DFT results

We ran DFT (r2SCAN) on rhombohedral Zn16AuLa2 (R3m, #160) and found that its n(Zn 3d) per atom summed over filled states is 10 and its normalized first moment of the occupied Zn 3d projected density of states about EF is -7.61 eV.